With HSE06+BSE, we obtain for AlLuZnSe4 (I-4, No. 82) a reflectance at 589 nm of 20.31 % and a refractive index at 589 nm of 2.641.
Calculations on blödite-type Na2Cd(SO4)2·4H2O with r2SCAN meta-GGA yield a rms displacement along one axis at 298 K (Na) of 0.136 Å, a rms displacement along one axis at 298 K (Cd) of 0.116 Å, a rms displacement along one axis at 298 K (H) of 0.183 Å, a rms displacement along one axis at 298 K (S) of 0.106 Å and a rms displacement along one axis at 298 K (O) of 0.139 Å.